First-principles data

Within PBE, BaPt4Ge12 (Im-3) is found to have a volume of the conventional unit cell of 681.0 Å³ and a number of atoms in the cell of 34. Within r2SCAN, HgCd₂S₂Se (No. 107) is found to have a unit cell volume (12 atoms) of 258.0 Å³ and a volume per atom of 21.50 Å³. fluorite-type SrCl₂ was studied in optB86b-vdW, where its unit cell volume (Z = 4) equals 335.8 Å³. Within SevenNet-0 (machine-learned potential), the lanthanum scandium oxide LaScO₃ (No. 156) is found to have a conventional cell volume of 71.28 Å³ and a number of atoms in the cell of 5. the Zr-Au compound ZrAu₂ (No. 139) was studied in PBEsol, where its unit cell volume equals 109.3 Å³ and its number of atoms in the cell equals 6. Within OFR2, SbGaO₃ (No. 8) is found to have a unit cell volume of 129.2 Å³ and a number of formula units Z of 2. the Mn-Ir-Zn compound Mn₂Ir₃Zn (No. 123) was studied in MACE-MPA-0 (machine-learned potential) (remark: not the ground state), where its cell volume V equals 82.77 Å³ and its number of atoms in the cell equals 6. Within PET-OMat-S (machine-learned potential), Cd5Al3 (F222) is found to have a cell volume V (Z = 4) of 659.5 Å³. Within r2SCAN+rVV10, bertrandite Be₄Si₂O₇(OH)₂ is found to have a volume of the conventional unit cell (68 atoms) of 595.0 Å³ and a volume per atom of 8.750 Å³. Within PBEsol, the uranium cobalt silicide U₂Co₃Si (No. 194) is found to have a unit cell volume (Z = 2) of 163.4 Å³. Within PBE, the Nb-Mo compound NbMo₃ (No. 221) is found to have a volume of the conventional unit cell (Z = 1) of 66.62 Å³. Within SOGGA11, the iron tin silicide Fe₆SnSi (No. 123) is found to have a unit cell volume of 103.3 Å³ and a number of formula units Z of 1. Within MS-B86bl, Ga₃SiCP₂N (No. 6) is found to have a unit cell volume of 121.4 Å³ and a number of formula units Z of 1. α-MoO₃ was studied in r2SCAN+D4, where its unit-cell volume equals 201.1 Å³ and its number of atoms in the cell equals 16. Ta2RhAu3 (Pm) was studied in r2SCAN+D3(BJ)-ATM, where its unit cell volume (6 atoms) equals 99.19 Å³. Within HSE06, the cesium rubidium strontium arsenide CsRbSr₂As₂ (No. 99) is found to have a cell volume of 244.8 Å³ and a number of formula units Z of 1.